First-principles data

Formula & Symmetry & Theory & Unit cell volume [Å³] & Number of formula units Z & Volume per atom [Å³] \\
\hline
TaHfInC & #164 & LDA & 126.9 & 2 & 15.86 \\